First-principles data

At the DFT (PBEsol) level, Pd2RbCs3Te3Se (space group P1) shows a unit cell volume of 349.4 Å³ and a number of formula units Z of 1.
At the BEEF-vdW level, Al3NiIr2Ti3 (space group P-62m) shows a unit cell volume (Z = 1) of 134.7 Å³.
At the DFT (PBE) level, Ru2SnTeS2 (space group Pc) shows a unit cell volume (12 atoms) of 228.5 Å³.
According to MACE-MPA-0 (machine-learned potential), HgAgS (space group C2/m) (remark: doubtful: it relaxed to a cell whose proportions differ from the given one's by over 8%) has a unit cell volume of 316.2 Å³ and a number of formula units Z of 4.
According to AM05, MgBaGe (space group P4/nmm) has a unit cell volume (Z = 2) of 168.1 Å³ and a volume per atom of 28.01 Å³.
According to r2SCAN+SOC, Pt3YP (space group I4mm) has a unit cell volume of 172.6 Å³ and a number of formula units Z of 2.
According to PBEsol+D3(BJ), chalcopyrite copper indium diselenide (space group I-42d) has a unit cell volume (16 atoms) of 373.6 Å³.
According to r2SCAN+U+rVV10, FeO(OH) (space group Cmc21) has a unit cell volume of 305.9 Å³, a number of formula units Z of 8 and a volume per atom of 9.560 Å³.
According to DFT (PBEsol), CaCs2Cl4 (space group I4/mmm) has a unit cell volume (14 atoms) of 483.2 Å³.
At the DFT (PBEsol) level, RuNb3 (space group Fm-3m) shows a unit cell volume of 260.1 Å³ and a number of formula units Z of 4.
At the r2SCAN+rVV10 level, PdNa2Br6 (space group I4/m) shows a unit cell volume of 506.7 Å³, a number of atoms in the cell of 18 and a volume per atom of 28.15 Å³.
At the MACE-MPA-0 (a learned potential that was trained on PBE), at its own relaxed structure and not DFT's level, Cu2Y (space group Imma) shows a unit cell volume (12 atoms) of 218.5 Å³.
At the DFT (r2SCAN) level, Ta2ON2 (space group P-4m2) shows a unit cell volume of 50.80 Å³ and a number of formula units Z of 1.
According to DFT (r2SCAN), zinc-blende InSb (space group F-43m) has a unit cell volume (8 atoms) of 281.9 Å³.
According to DFT (PBEsol), Sc4AlN5 (space group Immm) has a unit cell volume of 213.5 Å³ and a number of formula units Z of 2.
At the GFN1-xTB (tight binding) level, NiAs-type AlAs (space group P63/mmc) (remark: doubtful: it relaxed to a cell whose proportions differ from the given one's by over 8%) shows a unit cell volume of 67.01 Å³, a number of atoms in the cell of 4 and a volume per atom of 16.75 Å³.
At the PET-OMat-S (machine-learned potential) level, GaCrB2O6 (space group R-3) shows a unit cell volume (hexagonal axes) of 269.8 Å³ and a number of formula units Z of 3.
According to r2SCAN+rVV10, PbTl2Te2 (space group R-3m) has a unit cell volume (hexagonal axes, Z = 3) of 539.9 Å³ and a volume per atom of 35.99 Å³.
According to PET-OMAD-S (machine-learned potential), bcc tantalum has a unit cell volume of 35.33 Å³ and a number of atoms in the cell of 2.
According to hybrid DFT (HSE06), SrN6 (space group Fddd) has a unit cell volume (56 atoms) of 852.8 Å³.
According to Stillinger-Weber (force field), 4H-ZnSe (space group P63mc) has a unit cell volume (8 atoms) of 182.2 Å³.
At the r2SCAN+rVV10 level, HgKRbGe (space group Ama2) shows a unit cell volume of 548.6 Å³ and a number of formula units Z of 4.
At the MACE-MPA-0 (machine-learned potential) level, Ba2InO3Cl (space group P4/nmm) shows a unit cell volume (14 atoms) of 285.2 Å³.
According to DFT (PBE), NbNa2NO6 (space group R32) has a unit cell volume (hexagonal axes) of 465.8 Å³ and a number of atoms in the cell of 30.
At the r2SCAN+rVV10 level, Zn4YKP4 (space group P-3m1) shows a unit cell volume of 200.3 Å³ and a number of atoms in the cell of 10.
At the WC level, Bi2NaRbF8 (space group P2/m) shows a unit cell volume (12 atoms) of 198.0 Å³ and a volume per atom of 16.50 Å³.
At the PET-OMat-S (machine-learned potential) level, Pb3AsClBr2 (space group P4/mmm) shows a unit cell volume (Z = 1) of 236.1 Å³.
According to DFT (r2SCAN), InPt2Ti2Sb (space group I-42d) has a unit cell volume (24 atoms) of 475.0 Å³.
At the r2SCAN+rVV10 level, NpSe2I2 (space group C2/m) shows a unit cell volume of 718.6 Å³ and a number of atoms in the cell of 20.
According to GFN1-xTB (tight binding), AlBi3Se6 (space group R3m) has a unit cell volume (hexagonal axes) of 732.8 Å³ and a number of atoms in the cell of 30.
According to DFT (PBEsol), ZnAu2SiS3Te (space group Cm) has a unit cell volume (16 atoms) of 352.6 Å³ and a volume per atom of 22.04 Å³.
At the DFT (r2SCAN) level, Mg5Pd4Pt (space group P4/mmm) shows a unit cell volume (10 atoms) of 156.4 Å³.